{"compound": "InRb2SbI6", "space_group": "R3, no. 146", "system": "at 1 GPa", "method": "MACE-MPA-0+D3(BJ) (machine-learned potential)", "remark": "doubtful", "lowest optical phonon at the zone centre (negative if imaginary) [cm⁻¹]": 13.08}